Simulation summary

NiGe3 (P2_1, No. 4) was studied in DFT (r2SCAN), where its cell volume V equals 1441 Å³ and its number of atoms in the cell equals 80. Within r²SCAN+rVV10, AuGaBr5 (C2/c) is found to have a cell volume V of 871.1 Å³, a number of formula units Z of 4 and a volume per atom of 31.11 Å³. ScSe (P63/mmc) was studied in DFT (r2SCAN), where its cell volume V (8 atoms) equals 163.8 Å³. ordered Al0.25Ga0.75As0.25Sb0.75 (Cm, No. 8) was studied in PET-MAD-S 1.6 (machine-learned potential), where its cell volume V equals 441.0 Å³, its number of atoms in the cell equals 16 and its volume per atom equals 27.56 Å³.